## TiCrC2 in R-3m, neutral Cr_{Ti}, 28-atom cell, μi = μi(pure element)
DFT (PBEsol) results
remark: doubtful
E_form: 2.32 eV

## La3SbSe3 in Cc, neutral V_{Se}, Se-rich growth conditions
r2SCAN+rVV10 results
E_form: 4.26 eV

## Ga3Al5Sb8 in Cm, neutral V_{Al} (site 3 of 4), 32-atom cell, μi = μi(pure element)
DFT (r2SCAN) results
remark: doubtful
E_form: 2.66 eV

## ZnSiN2 (zinc silicon nitride) in R3m, neutral V_{N} (next to 3 Si and 1 Zn), 28-atom cell, μi = μi(pure element)
DFT (PBE) results
E_form: 4.47 eV

## Ge2Si5C in I-4, neutral Li_{i}, 32-atom cell, μi = μi(pure element)
PET-OMAD-S (machine-learned potential) results
E_form: 0.29 eV

## In4GaAlAs6 in P1, neutral V_{In} (site 2 of 4), 36-atom cell, μi = μi(pure element)
DFT (LDA) results
E_form: 3.19 eV

## WSTe in P-6m2, neutral W vacancy (next to 6 Te), under -1.2% of biaxial strain in the (0001) plane, 24-atom cell, from the pure elements
MACE-MPA-0+D3(BJ) (machine-learned potential) results
E_form: 0.82 eV

## MoMn2Si in Fm-3m, neutral V_{Si}, 32-atom cell, μi = μi(pure element)
DFT (PBEsol) results
E_form: 4.40 eV

## SnSi4Ge5 in Cm, neutral Ge interstitial, 30-atom cell, from the pure elements
PET-MAD-S 1.6 (machine-learned potential) results
E_form: 4.11 eV

## 4H-silver, neutral V_{Ag} (site 2 of 2), 36-atom cell, μi = μi(pure element)
DFT (PBEsol) results
remark: doubtful
E_form: 1.05 eV

## Al3GaO6 in R3, neutral Ga_{Al} (site 2 of 3), 40-atom cell, μi = μi(pure element)
DFT (LDA) results
remark: doubtful: it includes the strain energy of another functional's geometry
E_form: 3.17 eV

## eulytite (bismuth orthosilicate), neutral V_{O}, O-rich growth conditions
DFT (r2SCAN) results
E_form: 4.96 eV

## WMoCuAl5 in Cmmm, neutral Cu vacancy, under +1.5% of biaxial strain in the (110) plane (on the ordered crystal's own axes), 32-atom cell, from the pure elements
rev-vdW-DF2 results
remark: doubtful: it includes the strain energy of another functional's geometry
E_form: 1.48 eV

## Hf3ZrO8 in I-42m, neutral Hf_{i}, 24-atom cell, μi = μi(pure element)
DFT (PBE) results
remark: doubtful: it includes the strain energy of another functional's geometry
E_form: 5.00 eV

## AlN in F-43m, neutral N interstitial, 54-atom cell, Al-rich
DFT (r2SCAN) results
remark: doubtful: it includes the strain energy of another functional's geometry
E_form: 8.43 eV

## Ge2SbGaTe5 in P3m1, neutral Te_{Ga}, 36-atom cell, μi = μi(pure element)
DFT (LDA) results
E_form: 0.68 eV

## RuCoPd2Si8 in P2/m, neutral Co_{Pd} (site 1 of 2), 24-atom cell, μi = μi(pure element)
DFT (LDA) results
E_form: -0.39 eV

## Li2MgPb in Fm-3m, neutral Mg vacancy, 32-atom cell, from the pure elements
DFT (r2SCAN) results
remark: doubtful
E_form: -0.01 eV

## Zn2SSe in P-4m2, neutral Zn_{i}, 32-atom cell, μi = μi(pure element)
MACE-MPA-0 (machine-learned potential) results
E_form: 2.19 eV

## Ge3SiO8 in Cmmm, neutral O_{i}, 24-atom cell, μi = μi(pure element)
DFT (PBE) results
E_form: 3.78 eV

## TiTaSi4 in F222, neutral V_{Si} (10-fold site), 36-atom cell, μi = μi(pure element)
DFT (PBEsol) results
E_form: 2.54 eV

## Ca2CdN2 in I4/mmm, neutral V_{N}, N-rich growth conditions
r2SCAN+rVV10 results
E_form: 0.63 eV

## BiSb3Se3Te3 in Cm, neutral Te_{i}, 30-atom cell, μi = μi(pure element)
revPBE+D3 results
E_form: 1.94 eV

## Na3Cl2Br in P-6m2, neutral Cl_{Br}, 24-atom cell, μi = μi(pure element)
DFT (r2SCAN) results
remark: doubtful: it includes the strain energy of another functional's geometry
E_form: -0.34 eV

## Bi3V3N8 in Pm, neutral interstitial vanadium, 28-atom cell, μi = μi(pure element)
DFT (PBE) results
remark: doubtful
E_form: -2.20 eV

## hexagonal GeSb4Te7 in P-3m1, neutral Sb-on-Te antisite (site 2 of 4), 36-atom cell, from the pure elements
PBE+D2 results
remark: doubtful: it includes the strain energy of another functional's geometry
E_form: 0.53 eV

## CsAgF3 in I4/mcm, neutral V_{Ag}, 30-atom cell, μi = μi(pure element)
DFT (r2SCAN) results
E_form: 2.01 eV

## In5As2Sb3 in Cm, neutral V_{In} (site 5 of 5), 30-atom cell, μi = μi(pure element)
PET-OMat-S+D3(BJ) (machine-learned potential) results
E_form: 2.11 eV

## willemite-II silicon nitride, neutral V_{Si}, N-rich limit, 28-atom supercell
DFT (PBEsol) results
E_form: 8.08 eV

## SnSi3C4 in P3m1, neutral V_{Sn}, 32-atom cell, μi = μi(pure element)
PBE+D3(BJ) results
remark: doubtful: it includes the strain energy of another functional's geometry
E_form: 3.80 eV

## InAl5P6 in P3m1, neutral V_{Al} (site 1 of 5), 48-atom cell, μi = μi(pure element)
RPBE results
remark: doubtful: it includes the strain energy of another functional's geometry
E_form: 4.35 eV

## L10 PdPt in P4/mmm, neutral O interstitial, 32-atom cell, Pt-rich
r2SCAN+D3(BJ)-ATM results
E_form: 1.18 eV